1. GaYCl [No. 164]: r2SCAN+rVV10 nearest neighbours (Ga–Ga) 2.43 Å, nearest neighbours (Y–Cl) 2.81 Å
2. Ag₂CaSe₂ [No. 139]: HSE06 hybrid DFT theoretical smallest direct gap 1.320 eV, median energy of the optical transitions 4.792 eV
3. LiAlS2 [R-3m]: r2SCAN+D4 mean electron mass 0.52 electron masses
4. CeNaP₂S₆ [No. 2]: r2SCAN meta-GGA field gradient Vzz (Na) 0.75 ×10²¹ V/m², field gradient's asymmetry (Na) 0.91, quadrupole coupling size (Na) 1.89 MHz, highest NQR line (Na) 1.07 MHz
5. CrCaBr₆ [No. 148]: DFT (PBEsol) (remark: doubtful: two programs disagree under PBEsol) largest spin moment on one atom 2.415 μB
6. MoCrGa₂O₆ [No. 15]: r2SCAN+U elastic constant (C46) 10.0 GPa
7. ZrHfCSi(110) [No. 123], 10.0 Å thick: r2SCAN meta-GGA mean distance to the nearest neighbour 2.390 Å, distance between the film's outermost nuclei 8.532 Å, shortest distance between two atoms 2.207 Å
8. AlRhTm [No. 62]: r2SCAN meta-GGA elastic constant (C44) 67.0 GPa, elastic constant (C55) 41.9 GPa, elastic constant (C66) 37.8 GPa
9. GaKI₄ [No. 14]: r2SCAN+rVV10 band centre from the valence band top (filled shells, I 5p) -1.36 eV
10. Rh₈V [No. 139]: DFT (PBEsol) volume 13 Å³ per atom
11. AgSbP₂S₆ [No. 2]: r2SCAN+rVV10 field gradient Vzz (Ag) -6.88 ×10²¹ V/m², field gradient's asymmetry (Ag) 0.89, field gradient Vzz (Sb) -8.79 ×10²¹ V/m², field gradient's asymmetry (Sb) 0.24, quadrupole coupling size (Sb) 115 MHz, highest NQR line (Sb) 34.2 MHz
12. Cs2ScTe3O12 [R-3m]: r2SCAN meta-GGA energy of formation -1.6 eV per atom
13. NiK₄As₂ [No. 166]: r2SCAN+rVV10 energy above hull 33 meV/atom, cohesive energy 2.53 eV/atom, density 2.52 g/cm³
14. MnCsO₄ [No. 62], electrons as charge carriers: HSE06 with spin–orbit coupling (remark: The electrons are so heavy that they may hop rather than move in bands, which the calculation assumes) highest power factor over relaxation time (300 K) 9.7 ×10¹⁰ W/(m K² s), highest power factor over relaxation time (600 K) 10 ×10¹⁰ W/(m K² s), highest power factor over relaxation time (900 K) 9.1 ×10¹⁰ W/(m K² s)
15. largely disordered Au3Nb on amorphous Al2O3 with 7 O/nm² between them: r2SCAN with HSE06 band edges (remark: a learned potential made the glass; doubtful) hole barrier 2.636 eV
16. Sr₆Sb₂PS [No. 14]: r2SCAN+rVV10 electrons per atom (filled shells, S 3p) 5.4, band centre from the Fermi level (filled shells, S 3p) -4.29 eV
17. HfVB₂O₆ [No. 148]: r2SCAN+U largest atomic moment 2.33 μB, magnetisation 0.00 T, lead of parallel spins over the best other order -3 meV per magnetic atom
18. MgP₂ [No. 33]: HSEsol net moment 0.0 μB per atom
19. ZnSb₂H₄F₁₆ [No. 2]: r2SCAN+rVV10 electron density of states mass 0.80 m_e, effective density of conduction states at 300 K 1.8e+19 per cm³, distance to the next conduction band 0.92 eV, hole mass 18 m_e, hole density of states mass 18 m_e, effective density of valence states at 300 K 1.9e+21 per cm³
20. Al₂ZnS₄ [No. 7]: r2SCANh energy of formation -1.2 eV per atom
21. NaIn2UI6 [R3]: r2SCAN+U sizes of spin moments (with spin-orbit coupling, U) 2.75 μB, net spin moment (with spin-orbit coupling) 2.90 μB per formula unit
22. CaNi₂P₂O₈ [No. 148]: r2SCAN+U energy above hull 42 meV/atom, density 4.17 g/cm³
23. PuRaS₃ [No. 62]: r2SCAN+rVV10 field gradient Vzz (Ra) 8.97 ×10²¹ V/m², field gradient's asymmetry (Ra) 0.90
24. Ga₂Ca₅As₆ [No. 55], electrons as charge carriers: r2SCAN with spin–orbit coupling (remark: The undoped crystal's own electrons and holes change the coefficient by 10 μV/K or more up to 10¹⁹ per cm³ at 600 K and up to 10¹⁹ at 900 K, and the second set's often at heavier doping and lower temperature too. Those values hang on the gap, and on giving electrons and holes the same relaxation time. r2SCAN usually makes a gap too narrow. HSE06 gives these bands a gap of 0.69 eV) highest power factor over relaxation time (300 K) 8.0 ×10¹⁰ W/(m K² s), highest power factor over relaxation time (600 K) 17 ×10¹⁰ W/(m K² s), highest power factor over relaxation time (900 K) 23 ×10¹⁰ W/(m K² s)